DFT results

| formula | space group | case | method | electronic specific heat coefficient [mJ/(mol K²)] | experimental value |
|---|---|---|---|---|---|
| tetragonal NiO2 | I41/amd | - | PBEsol+DMFT | 1.350 | - |
| orthorhombic Co5Ni | Cmmm | +0.8% uniaxial strain along [100] | PBEsol+DMFT | 106.56 | - |
| Hf2CrIn | Cmmm | - | PBEsol+DMFT | 7.664 | - |
| hexagonal Ru2Ge | P63/mmc | on the lattice of Co2Ge | PBEsol+DMFT | 9.342 | - |
| trigonal YPd2As2 | P-3m1 | - | PBEsol+DMFT | 6.940 | - |
| NbAl3 | Pm-3m | - | PBEsol+DMFT | 5.328 | - |
| rhombohedral V2C | R-3m | - | PBEsol+DMFT | 8.355 | VC0.5 (alloy, orthorhombic, Pbcn): Sommerfeld coefficient 2.27 mJ/(mol K²) |
| NiNb2S4Se2 | C2/m | +1.2% shear strain between [001] and [010] | PBEsol+DMFT | 4.581 | - |